HSE predicts that V on Hf's site in amorphous HfSiO4 (mean over sites) (remark: this method missed its lab check; a learned potential made the glass) has an Et − EV, vertical transition +1 → 0 of 3.19 eV, a +1 → 0 charge transition level below the conduction band bottom, atoms fixed in the relaxed structure of charge state +1 of 2.74 eV, an Et − EV, vertical transition 0 → +1 of 0.58 eV, a 0 → +1 charge transition level below the conduction band bottom, atoms fixed in the relaxed structure of charge state 0 of 5.36 eV, an Et − EV, vertical transition 0 → -1 of 4.77 eV and a 0 → -1 charge transition level below the conduction band bottom, atoms fixed in the relaxed structure of charge state 0 of 1.17 eV. r2SCAN+rVV10 predicts that CsNaHgSe in P4/nmm has a cesium 5p occupation number per atom of 6.0, a Cs 5p-band center vs. VBM (occupied states) of -8.39 eV, a mercury 5d occupation number per atom of 10, a Hg 5d-band center vs. VBM (occupied states) of -6.98 eV, a selenium 4p occupation number per atom of 5.4 and a Se 4p-band center vs. VBM (occupied states) of -0.60 eV. HSE predicts that C₆H₆B₂O₄F₂ in P1̄ has a calculated energy band gap of 3.8 eV. SCAN+rVV10 gives a Bi substitutional on Cd (site 2 of 3) in Cd₂HgS₃ in P1 (1/12 substitution) (remark: doubtful: it includes the strain energy of another functional's geometry) a substitution energy E_sub of 2.4 eV. r2SCAN+rVV10 predicts that Ba₂Pd₂Bi in Immm (remark: metallic, and in good metals electrons carry most of the heat) has a Pugh ratio (K/G) of 2.71, a P-wave velocity VP of 3.10 km s⁻¹, a shear wave velocity of 1.54 km s⁻¹, an average elastic wave velocity vm of 1.73 km s⁻¹, a Debye temperature θD of 169 K and a lower limit of lattice thermal conductivity of 0.37 W m-1 K-1. r2SCAN + SOC gives Ag₂Pb₂US₆ in C2/m a valence-band spin-splitting energy of 0.00 meV, a linear spin-splitting coefficient for holes of 0.00 eV Å, a conduction-band spin splitting Δc of 0.00 meV and a spin-splitting parameter α of the conduction band of 0.00 eV Å. r²SCAN gives K3La2NdO6 in C2/m an electron density-of-states effective mass of 1.7 m_0, an effective density of states in the conduction band at room temperature of 5.8e+19 cm⁻³, a CB1–CB2 separation of 0.46 eV, a hole effective mass mp* of 3.9 m_0, a valence-band density-of-states effective mass of 9.0 m_0 and an effective density of states in the valence band at room temperature of 6.7e+20 cm⁻³. r²SCAN predicts that K₂PdPtO₄ in Amm2 has an E above hull of 54 meV/atom, an atomisation energy per atom of 3.88 eV per atom, a calculated density of 4.86 g/cm^3 and a spin-orbit-corrected formation energy per atom of -1.040 eV per atom. r2SCAN+rVV10 gives Cs₃Y₂HfS₆ in C2/m a minimum Hf–S interatomic distance of 2.60 angstrom, a minimum Y–S interatomic distance of 2.75 angstrom and a minimum Cs–S interatomic distance of 3.39 angstrom. r²SCAN gives wurtsalt ZnZrN₂ an averaged LO-phonon energy ELO of 74 meV. WC predicts that TaNbPd in P4/nmm has a DOS within ~0.2 eV of EF of 0.779 states/eV per atom. r2SCAN+U gives Li₂MnV(PO₄)₂(OH)₂ in P1̄ a minimum H–O interatomic distance of 0.98 angstrom, a minimum P–O interatomic distance of 1.53 angstrom, a minimum Mn–O interatomic distance of 1.93 angstrom, a minimum Li–O interatomic distance of 1.97 angstrom and a minimum V–O interatomic distance of 2.00 angstrom. GGA-PBEsol predicts that the (100) surface of ordered In₀.₅Ga₀.₅As in P4̄m2 (14.5 Å thin film) has a specific surface energy of 0.6 J/m2. r²SCAN gives the (010) surface of TaRhCu in Cmcm a specific surface energy of 2.4 J/m2. a photovoltaic cell's simulation (drift-diffusion, with HSE06's gap and AMSET on r2SCAN's bands) predicts that AgZn₂GaS₄ in I4̄2m has a photovoltaic efficiency η under lamplight of 1.83 %, a FF under lamp light of 82 %, a short-circuit current per unit incident power under lamp illumination of 14 mA/W and an open-circuit voltage (VOC) under the lamp of 1.63 V. HSE predicts that the (110) surface of Ho₂ZnS₄ in Pnma (terminated by 2 S, with ZnS₂ beneath, from the bulk band edges) (remark: 4f levels left out) has a valence band maximum below the vacuum level of 7.1 eV. r2SCAN+rVV10 predicts that Rb₂TlTcI₈ in P2/m has a formation enthalpy of -0.7 eV per atom. r²SCAN gives ordered Sc₀.₂₅Al₀.₇₅N in P3m1 ((0001) in-plane biaxial strain of +1%) a frequency of the lowest Γ-point optical mode (negative values denote imaginary frequencies) of 128.9 cm^-1, an average κL at room temperature of 88.78 W m-1 K-1, a κL perpendicular to c at room temperature of 112.0 W m-1 K-1, a c-axis component of the lattice thermal conductivity tensor at room temperature of 42.35 W m-1 K-1 and an isotropic average of the lattice thermal conductivity tensor at room temperature in the absence of isotopic disorder of 88.84 W m-1 K-1. r2SCAN + SOC gives Rb₄Sn₃Cl₁₀ in I4/mmm a valence-band spin-splitting energy of 0.00 meV, a linear spin-splitting coefficient for holes of 0.00 eV Å, a conduction-band spin splitting Δc of 0.00 meV and a spin-splitting parameter α of the conduction band of 0.00 eV Å. r²SCAN predicts that CuScTi2S6 in P312 has a magnetic moment per atom of 0.0 Bohr magnetons per atom. r2SCAN+U gives Li2VO(P2O7) in P21/c an incompressibility of 31 GPa. r2SCAN with HSE06 band edges predicts that a H interstitial in geikielite (magnesium titanate) in R3̄ (in the growth limit that most favours this defect) has a ΔEf(q = +1) with the Fermi energy at the VBM of -2.20 eV, a ΔEf(q = 0) with the Fermi energy at the VBM of 1.94 eV and a ΔEf(q = -1) with the Fermi energy at the VBM of 6.31 eV. r²SCAN predicts that ZrCoNi₄ in F4̄3m has a real part of the dielectric constant at a wavelength of 633 nm of -12 and an imaginary part of the dielectric function at 633 nm of 22. r2SCAN + SOC gives C₈H₁₄ClGaN₆S₂ in P1̄ a valence-band spin-splitting energy of 0.00 meV, a linear spin-splitting coefficient for holes of 0.00 eV Å, a conduction-band spin splitting Δc of 0.00 meV and a spin-splitting parameter α of the conduction band of 0.00 eV Å.